According to r2SCAN+rVV10, La2ThO3I3 (C2/m, monoclinic) has a conventional cell volume of 922.7 Å³ and a number of formula units Z of 4.

At the HSE06+D3 level, CdS (P3m1, trigonal) shows a unit cell volume (12 atoms) of 289.7 Å³ and a volume per atom of 24.14 Å³.

At the GFN1-xTB (tight binding) level, LiCu8 (C2/m, monoclinic) shows a unit-cell volume (18 atoms) of 249.8 Å³.

According to PET-OMat-S (machine-learned potential), ordered Si0.5Ge0.5 (R-3m, rhombohedral) has a unit cell volume (hexagonal axes, 12 atoms) of 263.6 Å³.

According to r2SCAN meta-GGA, SnGe (F-43m) has a cell volume V (8 atoms) of 230.0 Å³.

At the r2SCAN meta-GGA level, CaSnSiO5 (P-1, triclinic) shows a volume of the conventional unit cell of 195.7 Å³ and a number of atoms in the cell of 16.

At the r2SCAN+U level, RbTiF5 (P21, monoclinic) shows a conventional cell volume (Z = 2) of 222.5 Å³.

According to r2SCAN+rVV10, KSr9Cu9P9 (R3m, rhombohedral) has a volume of the conventional unit cell (hexagonal axes, 84 atoms) of 1840 Å³.

At the r2SCAN meta-GGA level, LiMg2ZnInO5 (Cm) shows a unit-cell volume (20 atoms) of 198.2 Å³ and a volume per atom of 9.910 Å³.

According to r2SCAN meta-GGA, Fe2HfSi (Fm-3m) has a volume of the unit cell (16 atoms) of 200.6 Å³ and a volume per atom of 12.54 Å³.

According to r2SCAN meta-GGA, Co2AlB2 (Cmmm, orthorhombic) has a unit cell volume of 88.40 Å³ and a number of atoms in the cell of 10.

At the PET-MAD-S 1.6+D3(BJ) (machine-learned potential) level, C5H5FAtN (P21/m) shows a unit cell volume (26 atoms) of 384.4 Å³.